Q: What does r2SCAN+rVV10 give for La₃RuI₃ (P2₁/m, No. 11)?
A: The unit cell volume (14 atoms) is 509.2 Å³.

Q: What does r2SCAN+rVV10 give for lithium yttrium polyphosphate (C2/c, No. 15)?
A: The cell volume (Z = 4) is 879.1 Å³.

Task: estimate the r2SCAN+U result for Mn3(AsO4)2 (C2/m).
Answer: cell volume V (Z = 2) 304.2 Å³

Q: What does DFT-r2SCAN give for K₃RhO₄ (I4/mmm, No. 139)?
A: The cell volume V is 277.9 Å³ and the number of atoms in the cell is 16.

Task: estimate the PBE+D3(BJ) result for ZrHfO₄ (P-3m1, No. 164).
Answer: unit cell volume (6 atoms) 84.38 Å³

Q: What does r2SCAN+rVV10 give for Ti₂CCl₂ (R-3m, No. 166)?
A: The volume of the conventional unit cell (hexagonal axes, Z = 3) is 231.6 Å³ and the volume per atom is 15.44 Å³.

Task: estimate the r2SCAN+rVV10 result for IrGe₂ (Fm-3m, No. 225).
Answer: unit cell volume 205.5 Å³ and number of atoms in the cell 12

Q: What does DFT-PBEsol give for YTa₃N₆ (P2₁/m, No. 11)?
A: The unit cell volume is 223.4 Å³ and the number of formula units Z is 2.

Q: What does MACE-MPA-0 (machine-learned potential) give for LuGaAl6O12 (R3)?
A: The unit cell volume (hexagonal axes, 60 atoms) is 566.3 Å³.

Task: estimate the DFT-r2SCAN result for Pb₃Nb₂ZrO₉ (P-3m1, No. 164).
Answer: unit cell volume 205.5 Å³ and number of atoms in the cell 15

Q: What does DFT-HSE06 give for Ti3VC2Ge2 (P3m1)?
A: The cell volume (8 atoms) is 101.6 Å³ and the volume per atom is 12.70 Å³.

Q: What does DFT-r2SCAN give for ZrPtNi₂Pd₂ (Imm2, No. 44)?
A: The unit cell volume is 173.2 Å³ and the number of formula units Z is 2.

Q: What does DFT-PBEsol give for SrMgAl (P4/nmm, No. 129)?
A: The unit cell volume (Z = 2) is 172.1 Å³.

Q: What does rigid-ion Morse (force field) give for lithium zinc silicate (C2/m, No. 12)?
A: The unit-cell volume (16 atoms) is 133.7 Å³.

Q: What does r2SCAN+D3(BJ) give for SnTaVS6 (P-31m) (remark: not the ground state; doubtful)?
A: The volume of the conventional unit cell is 369.8 Å³ and the number of formula units Z is 2.

Q: What does MACE-MPA-0 (machine-learned potential) give for Ga4Al4N4AsP3 (R3m)?
A: The cell volume V (hexagonal axes, 48 atoms) is 773.0 Å³ and the volume per atom is 16.10 Å³.